MACE-MPA-0 (machine-learned potential) gives AlAuLiSc [No. 216] a unit cell volume (Z = 4) of 268.9 Å³.